Within r2SCAN+U+rVV10, Fe2(C2O4)(HPO4)2·2H2O (#2) is found to have a calculated least direct gap slope with log volume of -0.11 eV, a log moment slope with log volume of 0.01 and a hydrostatic bulk modulus of 39.8 GPa. AgRuO3 (#148) was studied in r2SCAN meta-GGA, where its calculated least direct gap slope with log volume equals 2.18 eV, its log moment slope with log volume equals 0.37 and its hydrostatic bulk modulus equals 102 GPa. AuScS2 (#166) was studied in r2SCAN meta-GGA, where its calculated least direct gap slope with log volume equals -0.37 eV and its hydrostatic bulk modulus equals 59.5 GPa. Within r2SCAN+rVV10, AgInAl4Te8 (#5) is found to have a calculated least direct gap slope with log volume of -1.13 eV and a hydrostatic bulk modulus of 33.4 GPa. BaLa2Fe2O7 (I4/mmm) was studied in r2SCAN+U, where its calculated least direct gap slope with log volume equals -0.13 eV, its log moment slope with log volume equals 0.12 and its hydrostatic bulk modulus equals 159 GPa. MgMoF5 (#15) was studied in r2SCAN+U, where its calculated least direct gap slope with log volume equals -1.93 eV, its log moment slope with log volume equals 0.06 and its hydrostatic bulk modulus equals 73.8 GPa. Ba2LaAlSe5 (#36) was studied in r2SCAN+rVV10, where its calculated least direct gap slope with log volume equals 1.39 eV and its hydrostatic bulk modulus equals 38.2 GPa. Within r2SCAN meta-GGA, BaGa2O4 (#182) is found to have a calculated least direct gap slope with log volume of -1.51 eV and a hydrostatic bulk modulus of 86.7 GPa.